Simulation summary

- trigonal KYCoCl6 in #149: DFT (r2SCAN) unit-cell volume (9 atoms) 257.9 Å³, volume per atom 28.65 Å³
- trigonal Sc2O2Se in #164: DFT (r2SCAN) unit-cell volume 71.59 Å³, number of atoms in the cell 5